DFT results

Compound  Symmetry  Theory  Result  observed
Ag2AsS2  Pc  r2SCAN  shear modulus 14.1 GPa; Young's modulus 38.3 GPa; Poisson ratio 0.36; density 5.48 g/cm³; hydrostatic bulk modulus 44.9 GPa; universal anisotropy index 0.33  density = 5.61 g/cm³ (dervillite)
WFe3Al2  P4/mmm  r2SCAN  shear modulus 91.7 GPa; Young's modulus 229 GPa; Poisson ratio 0.25; density 8.75 g/cm³; hydrostatic bulk modulus 151 GPa; universal anisotropy index 0.79  -
Os2MnSi  No. 225  r2SCAN  shear modulus 158 GPa; Young's modulus 402 GPa  -
BaBi2Se4  No. 63  r2SCAN+rVV10  shear modulus 21.0 GPa; Young's modulus 55.5 GPa; Poisson ratio 0.32; density 6.77 g/cm³; hydrostatic bulk modulus 51.8 GPa; universal anisotropy index 0.90  -
Ti3V2Al3  No. 71  r2SCAN  shear modulus 51.0 GPa; Young's modulus 134 GPa; Poisson ratio 0.31; density 4.35 g/cm³; hydrostatic bulk modulus 118 GPa; universal anisotropy index 7.7  -
SiSeS  No. 65  r2SCAN+rVV10  shear modulus 10.2 GPa; Young's modulus 26.1 GPa; Poisson ratio 0.27; density 3.11 g/cm³; hydrostatic bulk modulus 13.9 GPa; universal anisotropy index 10  SiSeS (phase not stated): density = 2.63 g/cm³ (orthorhombic, shock-synthesised)
alumina  No. 38  r2SCAN  shear modulus 70 GPa; Young's modulus 183 GPa  Al2O3 (phase not stated): shear modulus = 160 GPa (298 K), Young's modulus = 379 GPa
ZrZnAl  No. 74  r2SCAN  shear modulus 85.3 GPa; Young's modulus 206 GPa; Poisson ratio 0.21; density 5.97 g/cm³; hydrostatic bulk modulus 118 GPa; universal anisotropy index 0.04  -